DFT results

DFT (LDA) run on monoclinic ordered K₂PbSTe₀.₅Se₀.₅ in Pm (remark: doubtful: it includes the strain energy of another functional's geometry) finished: mixing enthalpy with respect to P21/m K₂PbSSe and P21/m K₂PbSTe = 1.986 meV/atom